First-principles data

C40 TaSi2 (P6222) by DFT-PBE -> cell volume V 131.9 Å³, number of atoms in the cell 9, volume per atom 14.66 Å³
wurtzite HgTe (P63mc) by Stillinger-Weber (force field) -> cell volume V 134.8 Å³, number of formula units Z 2
trigonal CeAg3Sb2 (P-3m1) by DFT-r2SCAN -> cell volume V 140.1 Å³, number of formula units Z 1
B2 PdAl (Pm-3m) by DFT (LDA) -> cell volume V (2 atoms) 27.47 Å³, volume per atom 13.73 Å³
inverse perovskite Sr3SnO by MACE-MPA-0 (machine-learned potential) -> cell volume V 137.4 Å³, number of formula units Z 1
rhombohedral PbSnPBi (R3m) by revPBE -> cell volume V (hexagonal axes, 12 atoms) 435.4 Å³, volume per atom 36.28 Å³
Sc2MgZn3 (P-3m1) by DFT-r2SCAN -> cell volume V (12 atoms) 214.2 Å³, volume per atom 17.85 Å³
tetragonal LaY3Ag2 (P4/mmm) by DFT-PBEsol -> cell volume V (6 atoms) 157.9 Å³, volume per atom 26.31 Å³
rhombohedral MgZnTi2O6 (R3) by MACE-MPA-0 (machine-learned potential) -> cell volume V (hexagonal axes) 318.6 Å³, number of formula units Z 3
nordenskiöldine (CaB2SnO6) by MACE-MPA-0 (machine-learned potential) -> cell volume V (hexagonal axes) 342.0 Å³, number of formula units Z 3
B2 KCl (Pm-3m) by PET-OMat-S (machine-learned potential) -> cell volume V (2 atoms) 56.51 Å³
orthorhombic CaPdRuSiGe (C2221) by DFT-HSE06 -> cell volume V 348.2 Å³, number of atoms in the cell 20
orthorhombic LiSrCuO3 (Amm2) by r²SCAN+rVV10 -> cell volume V 151.2 Å³, number of formula units Z 2
hexagonal ScRuGe (P-62m) by LAK -> cell volume V (Z = 3) 150.1 Å³
tetragonal Zr2RuZn (P4/mmm) by DFT-PBEsol -> cell volume V (Z = 1) 69.58 Å³
rhombohedral Ta2ZnC (R-3m) by DFT (LDA) -> cell volume V (hexagonal axes) 163.4 Å³, number of formula units Z 3
orthorhombic Mg2PN3 (Cmc21) by DFT-r2SCAN -> cell volume V 257.2 Å³, number of atoms in the cell 24
monoclinic K5AuCl4 (C2/m) by DFT-PBEsol -> cell volume V 630.8 Å³, number of atoms in the cell 20
Ba4PBiO (I4mm) by DFT-r2SCAN -> cell volume V 492.8 Å³, number of atoms in the cell 14
triclinic Ge2As2O7 (P-1) by DFT-r2SCAN -> cell volume V (Z = 4) 710.2 Å³
β-GaAlO3 by RPBE -> cell volume V (20 atoms) 213.1 Å³
C7H4FeN2O6 (Pna21) by r²SCAN+rVV10 -> cell volume V 873.6 Å³, number of atoms in the cell 80
TiFeCo6 (P4/mmm) by DFT-r2SCAN -> cell volume V 91.12 Å³, number of atoms in the cell 8
monoclinic Al3SbBr6 (P21) by r²SCAN+rVV10 -> cell volume V 649.6 Å³, number of formula units Z 2
monoclinic Be2BrF3 (C2) by DFT-r2SCAN -> cell volume V (12 atoms) 192.5 Å³
tetragonal Ba4CuZn (P4/mmm) by PET-OMat-S (machine-learned potential) -> cell volume V (6 atoms) 251.6 Å³
trigonal Ba3Bi2TeO9 (P-3c1) by vdW-DF-cx -> cell volume V 490.5 Å³, number of atoms in the cell 30
hexagonal ScHSe (P-6m2) by r²SCAN+rVV10 -> cell volume V (3 atoms) 41.28 Å³
trigonal Cd3Hg2ZnTe6 (P3m1) by DFT-PBEsol -> cell volume V (12 atoms) 396.9 Å³
Ta3V2S8 (C2/m) by DFT-PBEsol -> cell volume V 447.0 Å³, number of formula units Z 2, volume per atom 17.19 Å³
Mg3InTe4 (Cmmm) by DFT-PBEsol -> cell volume V (16 atoms) 428.5 Å³, volume per atom 26.78 Å³
orthorhombic LaBiS3 (Pnma) by DFT-r2SCAN -> cell volume V (Z = 4) 506.8 Å³